DFT results

According to PBEsol, TaCuPtPd (I-4m2, tetragonal) has a bulk modulus B_0 of 241 GPa.
At the HSE06 level, Rb2BaCd2S4 (C2/m, monoclinic) shows a cell volume per atom of 31.4 A^3/atom.
According to r2SCAN, RbCa2Cl5 (Immm) (at 4.5 GPa) has an a-axis lattice constant of 4.010 Å, a b of 6.824 Å, a unit-cell parameter c of 14.07 Å, a mass density of 2.957 g cm⁻³, a mean nearest-neighbor separation of 2.771 Å and a smallest first-neighbour distance of rubidium of 3.349 Å.
At the r²SCAN+rVV10 level, Nb(AsF6)F4 (P-1, triclinic) shows a C24 of -0.2 GPa, a C25 of 0.8 GPa, a C26 of 0.8 GPa, a C34 of 0.9 GPa, a C35 of -0.4 GPa and a C36 of -0.5 GPa.
According to r²SCAN + spin-orbit coupling, BeZnGe2As4 (I-4, tetragonal) (remark: The undoped crystal's own electrons and holes change the coefficient by 10 μV/K or more up to 10¹⁸ per cm³ at 900 K, and the second set's often at heavier doping and lower temperature too. Those values hang on the gap, and on giving electrons and holes the same relaxation time. r2SCAN usually makes a gap too narrow. HSE06 gives these bands a gap of 1.20 eV) has an intrinsic a-axis conductivity normalised by the relaxation time τ at 600 K of 0.0017 ×10¹⁸ per Ω m s, an intrinsic a-axis conductivity normalised by the relaxation time τ at 900 K of 0.052 ×10¹⁸ per Ω m s, a σ_c/τ (undoped, 600 K) of 0.0014 ×10¹⁸ per Ω m s and a σ_c/τ (undoped, 900 K) of 0.042 ×10¹⁸ per Ω m s.
At the r2SCAN level, Ca2CoPt3Ge4 (P-4m2, tetragonal) (remark: metallic, and in good metals electrons carry most of the heat) shows a bulk/shear modulus ratio of 3.19, a longitudinal sound velocity v_L of 4.18 km/s, a speed of sound (transverse waves) of 1.97 km/s, an average sound velocity of 2.21 km/s, a Θ_D of 250 K and a glass limit of κ_lat of 0.65 W/m-K.
According to r²SCAN+U, Cr2VMoO6 (R3, rhombohedral) has a max. phonon frequency of 685 cm-1, a highest LO phonon frequency at Γ of 677 cm-1, a first moment of the normalized phonon density of states of 393 cm-1, a Debye temperature Θ_D based on the mean phonon frequency ⟨ω⟩ of 754 K, a largest gap in the phonon spectrum of 17 cm-1 and a zero-point energy correction of 73.1 meV atom⁻¹.
According to r2SCAN, Na2SrCd2 (I4/mmm, tetragonal) has a calculated band-gap energy of 0.00 eV.
According to SevenNet-0 (machine-learned potential), Ir3RuSe8 (R-3) has an E_f of -0.34 eV/atom.
According to r2SCAN, a (11-20) slab of In6Pb (R-3, rhombohedral) has a surface energy γ of 0.35 J m-2.
At the r²SCAN+U level, Bi2MnTiO6 (R3, rhombohedral) shows a C11 of 190 GPa, a C12 of 122 GPa, a C13 of 41.2 GPa, a C33 of 117 GPa, a C44 of 27.5 GPa and a C14 of 21.1 GPa.
According to r²SCAN+rVV10 with HSE06 band edges, a film of trigonal MgI2(0001) on cubic Rb2SnCl6(111) has a VBO (MgI2 − Rb2SnCl6) of 1.28 eV and a CBO (MgI2 − Rb2SnCl6) of 1.64 eV.